DFT results

Au₂SiSe₃ [Cc] was studied in PBEsol, where its unit cell volume equals 551.6 Å³, its number of atoms in the cell equals 24 and its volume per atom equals 22.98 Å³.

Ga4AlPSb4 [Cm] was studied in PET-OMat-S (machine-learned potential), where its unit cell volume equals 564.3 Å³ and its number of formula units Z equals 2.

Within CHGNet 0.3.0 (machine-learned potential), Cu (copper) is found to have a unit cell volume of 47.31 Å³, a number of atoms in the cell of 4 and a volume per atom of 11.83 Å³.

AgBi₃As₂Te₂ [P4̄m2] was studied in optPBE-vdW, where its unit cell volume equals 304.4 Å³ and its number of formula units Z equals 1.

the Fe-Ru-Pt-Au compound FeRuPtAu₅ [Pmm2] was studied in PBEsol, where its unit cell volume equals 125.9 Å³ and its number of formula units Z equals 1.

Within LDA, MgZnGe₂O₆ [R3] is found to have a unit cell volume (hexagonal axes) of 287.4 Å³ and a number of formula units Z of 3.

the Er-Cu-Hg compound ErCu₄Hg [F4̄3m] was studied in r²SCAN, where its unit cell volume (24 atoms) equals 358.3 Å³ and its volume per atom equals 14.93 Å³.

Within r²SCAN, Mg2SSe [R-3m] is found to have a unit cell volume (hexagonal axes) of 227.1 Å³ and a number of formula units Z of 3.

Nb₂S₃Se [P3m1] was studied in PBE+D3(BJ), where its unit cell volume equals 233.3 Å³ and its number of formula units Z equals 2.

ordered NaLiMg₀.₅Zn₀.₅Te₂ [Cm] was studied in HSE06, where its unit cell volume (20 atoms) equals 546.6 Å³ and its volume per atom equals 27.33 Å³.

Within HSE06, ilmenite-type ZnSnO3 [R-3] is found to have a unit cell volume (hexagonal axes, 30 atoms) of 344.1 Å³.

PbCaZrSnO₆ [F4̄3m] was studied in vdW-DF-C09, where its unit cell volume equals 553.9 Å³ and its number of atoms in the cell equals 40.

MgSiB₄ [P6/mmm] was studied in r²SCAN, where its unit cell volume (Z = 1) equals 53.43 Å³.

the V-Al-Bi compound VAlBi [P3₁12] was studied in vdW-DF-cx, where its unit cell volume (9 atoms) equals 167.0 Å³ and its volume per atom equals 18.55 Å³.

antiperovskite Sc₃InC [Pm3̄m] was studied in r2SCAN+rVV10, where its unit cell volume (Z = 1) equals 93.00 Å³ and its volume per atom equals 18.60 Å³.

Within r²SCAN, the Nb-Au compound Nb₇Au [P4/mmm] is found to have a unit cell volume of 143.2 Å³ and a number of atoms in the cell of 8.

KScTi2O6 [Amm2] was studied in SevenNet-0 (machine-learned potential), where its unit cell volume (Z = 2) equals 244.9 Å³.

Within r²SCAN, gamma-trisilicon tetranitride is found to have a unit cell volume of 462.0 Å³, a number of formula units Z of 8 and a volume per atom of 8.250 Å³.

Within r²SCAN, Rb2PtCl4 [P4/mmm] is found to have a unit cell volume of 228.0 Å³ and a number of atoms in the cell of 7.

the Na-Ag-Al compound NaAg₃Al [P6/mmm] was studied in r²SCAN, where its unit cell volume (Z = 2) equals 192.6 Å³.

B2 YMg [Pm3̄m] was studied in r²SCAN, where its unit cell volume equals 55.52 Å³, its number of atoms in the cell equals 2 and its volume per atom equals 27.76 Å³.

Li₂Mn₄FeAlO₈ [Cc] was studied in r2SCAN+U, where its unit cell volume equals 766.1 Å³ and its number of atoms in the cell equals 64.

Within r²SCAN, lithium bismuth sulfide (LiBiS₂) [R3̄m] is found to have a unit cell volume (hexagonal axes, 12 atoms) of 256.7 Å³.

Pb2ZrSnO6 [P4/mmm] was studied in LDA, where its unit cell volume (10 atoms) equals 135.1 Å³ and its volume per atom equals 13.51 Å³.

the Pd-Au-Cu-Sn compound PdAu₃Cu₂Sn₈ [Pm] was studied in PBEsol, where its unit cell volume (14 atoms) equals 305.4 Å³.

Within optB88-vdW, CrO₃ (chromic anhydride) [Ama2] is found to have a unit cell volume of 229.4 Å³ and a number of atoms in the cell of 16.

In6NP4As [R3] was studied in GFN1-xTB (tight binding), where its unit cell volume (hexagonal axes, 36 atoms) equals 898.0 Å³.

tungsten rhenium silicide (W₅ReSi₁₂) [Cmme] was studied in r²SCAN, where its unit cell volume equals 960.5 Å³, its number of formula units Z equals 4 and its volume per atom equals 13.34 Å³.

Within PBE, tin magnesium oxide (SnMgO₂) [P4/nmm] is found to have a unit cell volume (Z = 2) of 114.2 Å³.

the V-Cu-Ru compound VCu₃Ru₅ [Imm2] was studied in r²SCAN, where its unit cell volume (18 atoms) equals 231.7 Å³.

Within r²SCAN, NaSr₂O(PO₄) [I4/mcm] is found to have a unit cell volume of 508.3 Å³ and a number of formula units Z of 4.

Within PET-OMat-S (machine-learned potential), Zn₃HgSTe₃ [P3m1] is found to have a unit cell volume of 231.0 Å³, a number of formula units Z of 1 and a volume per atom of 28.88 Å³.